First-principles data

| Compound | Space group | Method | Remark | Result |
|---|---|---|---|---|
| Ba2ZrS4 (110)/KTbS2 (0001) heterointerface | - | r2SCAN+rVV10 with HSE06 band edges | 4f levels left out | valence band offset of Ba2ZrS4 with respect to KTbS2 -1.43 eV; conduction band offset of Ba2ZrS4 with respect to KTbS2 -3.20 eV |
| HI2Pa | R3m | HSE06 hybrid DFT | - | computed minimum vertical gap between the valence and conduction bands 0.35 eV |